Simulation summary

Within r2SCAN+rVV10, barium titanate (100) (Amm2) on a lead titanate (100) (P4mm) substrate is found to have a work of separation of 2.63 J/m², a shortest distance across of 1.99 Å and an interface dipole of -3.19 eV.
HgIn(101̄4) (R3̄m) on a Cu₂CdSiS₄(010) (Pmn2₁) substrate was studied in r2SCAN+rVV10 (remark: this method failed a lab check: work of separation), where its work of separation equals 0.495 J/m².